First-principles data

formula; space group; theory; remark; result
AgBiSnS3; P21/m; r²SCAN+SOC; The undoped crystal's own electrons and holes change the coefficient by 10 μV/K or more up to 10¹⁸ per cm³ at 900 K, and the second set's often at heavier doping and lower temperature too. Those values hang on the gap, and on giving electrons and holes the same relaxation time. r2SCAN usually makes a gap too narrow. HSE06 gives these bands a gap of 1.23 eV; undoped Seebeck coefficient with scattering by density of states (600 K) 94 μV/K
ZnO; P3m1; r²SCAN; -; "elastic constant (C11) 215 GPa; elastic constant (C12) 128 GPa; elastic constant (C13) 108 GPa; elastic constant (C33) 233 GPa; elastic constant (C44) 36.3 GPa; elastic constant (C14) -13.7 GPa"
Y4SbSe2; Cmcm; r²SCAN+rVV10; -; "shear modulus 29.0 GPa; Young's modulus 77.0 GPa; Poisson ratio 0.33; density 5.70 g/cm³; hydrostatic bulk modulus 75.3 GPa; universal anisotropy index 1.3"
Rb2HgPb; Cmcm; r²SCAN; -; energy of formation -0.30 eV/atom